Simulation summary

r²SCAN run on Sc3Ni2Ag3 [P-62m] finished: colour CIELAB (L*) = 78, colour CIELAB (a*) = 0.00, colour CIELAB (b*) = 6, colour CIELAB (C*) = 6
r²SCAN run on Hf4SiC2P [P-6m2] finished: colour CIELAB (L*) = 78, colour CIELAB (a*) = 4, colour CIELAB (b*) = 6, colour CIELAB (C*) = 8
r²SCAN run on LiSrMgAu2 [I-4m2] finished: colour CIELAB (L*) = 89, colour CIELAB (a*) = -6, colour CIELAB (b*) = 10, colour CIELAB (C*) = 12
r²SCAN run on Sr3Pd4As4 [Immm] finished: colour CIELAB (L*) = 70, colour CIELAB (a*) = -1, colour CIELAB (b*) = 9, colour CIELAB (C*) = 9
r²SCAN run on La3Rh2Ga3 [P-62m] finished: colour CIELAB (L*) = 80, colour CIELAB (a*) = -2, colour CIELAB (b*) = 8, colour CIELAB (C*) = 8
r²SCAN+rVV10 run on Th3P4-type Nd3Te4 finished: colour CIELAB (L*) = 67, colour CIELAB (a*) = -6, colour CIELAB (b*) = -4, colour CIELAB (C*) = 7
r²SCAN run on MgAg6Ga5 [C2/m] finished: colour CIELAB (L*) = 92, colour CIELAB (a*) = -1, colour CIELAB (b*) = 1, colour CIELAB (C*) = 1
r²SCAN run on MgPd5P [P4/mmm] finished: colour CIELAB (L*) = 82, colour CIELAB (a*) = 1, colour CIELAB (b*) = 3, colour CIELAB (C*) = 3
r²SCAN run on YScZr2 [Amm2] finished: colour CIELAB (L*) = 82, colour CIELAB (a*) = -1, colour CIELAB (b*) = 1, colour CIELAB (C*) = 1
r²SCAN run on LaPd3Ge2 [P63/mmc] finished: colour CIELAB (L*) = 76, colour CIELAB (a*) = 3, colour CIELAB (b*) = 8, colour CIELAB (C*) = 9
r²SCAN+rVV10 run on Y5SnSe4 [I4/m] finished: colour CIELAB (L*) = 60, colour CIELAB (a*) = -3, colour CIELAB (b*) = -5, colour CIELAB (C*) = 6
r²SCAN run on YTc2 [P63/mmc] finished: colour CIELAB (L*) = 83, colour CIELAB (a*) = 0.00, colour CIELAB (b*) = 2, colour CIELAB (C*) = 2
r²SCAN run on cubic Laves phase NbCo2 finished: colour CIELAB (L*) = 80, colour CIELAB (a*) = 4, colour CIELAB (b*) = 0.00, colour CIELAB (C*) = 4
r²SCAN run on Mg2AgIn2 [Amm2] finished: colour CIELAB (L*) = 93, colour CIELAB (a*) = -1, colour CIELAB (b*) = -1, colour CIELAB (C*) = 2
r²SCAN run on HfNbMo2 [P4/mmm] finished: colour CIELAB (L*) = 77, colour CIELAB (a*) = 3, colour CIELAB (b*) = 3, colour CIELAB (C*) = 4
r²SCAN run on ThTiSi3 [P63/mmc] finished: colour CIELAB (L*) = 78, colour CIELAB (a*) = -1, colour CIELAB (b*) = 0.00, colour CIELAB (C*) = 1
r²SCAN run on LaZnGeO [P4/nmm] finished: colour CIELAB (L*) = 62, colour CIELAB (a*) = -3, colour CIELAB (b*) = -18, colour CIELAB (C*) = 19
r²SCAN+rVV10 run on BaPt4Bi12 [Im-3] finished: colour CIELAB (L*) = 82, colour CIELAB (a*) = 1, colour CIELAB (b*) = 3, colour CIELAB (C*) = 3
r²SCAN run on Sr3Au6Sn2Si [P-3m1] finished: colour CIELAB (L*) = 75, colour CIELAB (a*) = 5, colour CIELAB (b*) = -7, colour CIELAB (C*) = 8
r²SCAN run on IrIn6Ge2 [P-62m] finished: colour CIELAB (L*) = 87, colour CIELAB (a*) = 1, colour CIELAB (b*) = 0.00, colour CIELAB (C*) = 1
r²SCAN run on YSc2Zn9 [R-3m] finished: colour CIELAB (L*) = 75, colour CIELAB (a*) = 3, colour CIELAB (b*) = 3, colour CIELAB (C*) = 4
r²SCAN+rVV10 run on Sr2Pt4InBi3 [P-4m2] finished: colour CIELAB (L*) = 77, colour CIELAB (a*) = 1, colour CIELAB (b*) = 12, colour CIELAB (C*) = 12
r²SCAN run on PdSe (palladium(II) selenide) [P42/mmc] finished: colour CIELAB (L*) = 74, colour CIELAB (a*) = 1, colour CIELAB (b*) = 6, colour CIELAB (C*) = 6
r²SCAN run on Rh6Zn5Al [Cmmm] finished: colour CIELAB (L*) = 74, colour CIELAB (a*) = -1, colour CIELAB (b*) = -3, colour CIELAB (C*) = 3
r²SCAN run on CaIrSi [P4/nmm] finished: colour CIELAB (L*) = 76, colour CIELAB (a*) = -4, colour CIELAB (b*) = 14, colour CIELAB (C*) = 15
r²SCAN run on La3TeO7 [Cmcm] finished: colour CIELAB (L*) = 45, colour CIELAB (a*) = 0.00, colour CIELAB (b*) = -7, colour CIELAB (C*) = 7
r²SCAN run on Cu4Ag3 [I4/mmm] finished: colour CIELAB (L*) = 88, colour CIELAB (a*) = 4, colour CIELAB (b*) = 7, colour CIELAB (C*) = 8
r²SCAN+U run on InW3O9 [P6mm] finished: colour CIELAB (L*) = 47, colour CIELAB (a*) = -8, colour CIELAB (b*) = -11, colour CIELAB (C*) = 14
r²SCAN run on LaPd5Si2 [Immm] finished: colour CIELAB (L*) = 79, colour CIELAB (a*) = 1, colour CIELAB (b*) = 5, colour CIELAB (C*) = 5
r²SCAN run on Y2NiSb2 [P63/mmc] finished: colour CIELAB (L*) = 71, colour CIELAB (a*) = 3, colour CIELAB (b*) = 2, colour CIELAB (C*) = 4
r²SCAN run on Sc4Mg3In [I4/mmm] finished: colour CIELAB (L*) = 79, colour CIELAB (a*) = -1, colour CIELAB (b*) = 2, colour CIELAB (C*) = 2
r²SCAN run on RuRh2Al8 [Immm] finished: colour CIELAB (L*) = 71, colour CIELAB (a*) = -1, colour CIELAB (b*) = -5, colour CIELAB (C*) = 5